Simulation summary

[HSE06 + spin-orbit coupling] In0.9375Ga0.0625As/In0.25Ga0.75Sb on AlSb(001): electron barrier from the first layer into the second = 0.749 eV, hole barrier from the first layer into the second = -0.549 eV, calculated first layer's gap = 0.146 eV, calculated second layer's gap = 0.346 eV
[r2SCAN+U] MgCo5(P2O7)4 in P-1, triclinic: mean Bader basin volume (Mg) = 4.8 Å³, mean Bader basin volume (Co) = 9.5 Å³, mean Bader basin volume (P) = 2.9 Å³, mean Bader basin volume (O) = 16.1 Å³
[r²SCAN] MnPt6Au in P4/mmm: largest spin moment within a sphere = 4.05 μB
[r2SCAN+rVV10] Cs3AcU2Te6 in C2/m: other spins edge below the valence band top = 1.52 eV, other spins edge above the conduction band bottom = 0.25 eV
[r2SCAN with HSE06 band edges] BiVO4 in Pbcn, Ni on V's site, in the growth that favours it most (remark: further charges may be stable): formation energy with Fermi level at valence band top (charge -3) = 7.38 eV
[a learned potential] non-crystalline (Ta2O5)0.27(SiO2)0.527(Y2O3)0.081(TiO2)0.122: density = 4.699 g/cm³, number density = 67.060 atoms/nm³, mean coordination of the cations = 4.953
[r2SCAN shifted to the HSE06 gap] Sr2PtO3 in Immm, orthorhombic: refractive index at long wavelengths = 2.15, electronic permittivity = 4.63, refractive index at 589 nm = 2.24, birefringence at long wavelengths = 0.037, birefringence at 589 nm = 0.020, onset of direct absorption at 1 per μm = 3.22 eV
[r²SCAN] Ti8CoSb2 in C2/m, monoclinic: calculated band gap with spin-orbit coupling = 0.00 eV
[r²SCAN] keutschite (AgCu2AsS4), small electron polaron (remark: no self-trapped carrier was found): trapping energy = 0.00 eV
[PET-OMAD-S (machine-learned potential)] Hg4CdSeTe4 in R3m, rhombohedral: bulk modulus = 42 GPa
[r²SCAN] Sc2Se in Pnma, orthorhombic, (100)-oriented surface, film thickness 14.4 Å: density of states within about 0.2 eV of the Fermi level = 0.974 states/eV per atom
[GGA-PBEsol] Na2Li2CaP2 in R-3m, rhombohedral: lowest optical phonon at the zone centre (negative if imaginary) = 134.3 cm⁻¹, mean electronic relative permittivity = 7.802, long-wavelength refractive index (mean over directions) = 2.793
[r2SCAN+rVV10] SbTeSe3 in P2_1/m, monoclinic: field gradient Vzz (Sb) = -22.5 ×10²¹ V/m², field gradient's asymmetry (Sb) = 0.07, quadrupole coupling size (Sb) = 296 MHz, highest NQR line (Sb) = 88.6 MHz, field gradient Vzz (Te) = -59.6 ×10²¹ V/m², field gradient's asymmetry (Te) = 0.10
[r2SCAN+rVV10] YCu2Sb2O4S2 in I4/mmm: magnetic moment = 0.00 μB per atom
[r2SCAN+rVV10] tetragonal palladium sulfide: formation energy = -0.47 eV per atom; vs measured: formation enthalpy = -75 kJ/mol
[GGA-PBEsol] In2LuAlSe5S in P1, triclinic: bulk modulus = 70 GPa
[r2SCAN+U] CaLaCrTaO6 in Pc, monoclinic: shear modulus = 61.1 GPa, Young's modulus = 158 GPa, Poisson ratio = 0.30, density = 6.56 g/cm³, hydrostatic bulk modulus = 118 GPa, universal anisotropy index = 0.87
[r²SCAN] calcium sulfate in Pmn2_1, orthorhombic: mean Bader basin volume (Ca) = 12.2 Å³, mean Bader basin volume (S) = 3.4 Å³, mean Bader basin volume (O) = 15.3 Å³
[GGA-PBEsol] silver indium selenide in P3m1, trigonal: lowest optical phonon at the zone centre (negative if imaginary) = 26.40 cm⁻¹
[r²SCAN] La4Ga3Sn in Pmm2, orthorhombic: log moment slope with log volume = 0.30, hydrostatic bulk modulus = 53.3 GPa
[r²SCAN] Mn3Te2Se2 in C2/m, monoclinic: resistivity times mean free path along worst axis = 63.6 ×10⁻¹⁶ Ω m²
[r²SCAN] Mg5Sn3 in Cmmm, orthorhombic: elastic constant (C44) = 2.8 GPa, elastic constant (C55) = 23.8 GPa, elastic constant (C66) = 9.0 GPa
[r2SCAN with HSE06 band edges] ZnGaON in Pca2_1, orthorhombic, substitutional Ni impurity at the Zn site (NiZn) (remark: further charges may be stable): unpaired electrons (charge +1) = 3, unpaired electrons (charge 0) = 2
[r²SCAN] Mo2CrIr5 in Amm2, orthorhombic: bulk modulus = 317 GPa
[r2SCAN+rVV10 with HSE06 band edges] RbKS in Pnma, orthorhombic, vacant K site (VK) (remark: further charges may be stable): zero phonon line (electron capture at charge 0) = 2.45 eV, relaxation energy (electron capture at charge 0) = 0.54 eV, mean phonon energy (electron capture at charge 0) = 18 meV, lower bound on the Huang Rhys factor (electron capture at charge 0) = 31.0, classical barrier to nonradiative capture (electron capture at charge 0) = 1.67 eV, emission peak if radiative (electron capture at charge 0) = 1.91 eV
[r²SCAN] Rb3YAc2O6 in C2/m, monoclinic: formation energy = -2.80 eV per atom
[r²SCAN] lutetium scandate in P6_3cm, hexagonal: strongest Raman line = 533 cm-1, strongest Raman line percent of area = 30, strongest Raman line efficiency = 110 ×10⁻⁹ per cm per sr, total Raman efficiency = 360 ×10⁻⁹ per cm per sr, mean electronic permittivity = 4.05
[r2SCAN+rVV10] Y2BiO2 (101) (I4/mmm) on AlN (11-20) (P6_3mc) (remark: this method failed a lab check: work of separation): work of separation = 1.79 J/m²
[r2SCAN+rVV10] Cu3GeTe4 in I-42m, tetragonal, (001)-oriented surface: work function = 5.12 eV
[HSE06] Ba2DyUO6 in I4/m, tetragonal (remark: 4f levels left out): calculated least direct gap = 4.01 eV
[r²SCAN] La3Au2Sn2 in C2/m, monoclinic: electrons per atom (filled shells, La 5d) = 2.1, band centre from the Fermi level (filled shells, La 5d) = -2.20 eV, electrons per atom (filled shells, La 4f) = 0.2, band centre from the Fermi level (filled shells, La 4f) = -1.83 eV, electrons per atom (filled shells, Au 5d) = 9.6, band centre from the Fermi level (filled shells, Au 5d) = -4.91 eV
[r²SCAN] Sc5Te8 in C2/m, (20-1) surface: surface energy = 0.42 J/m²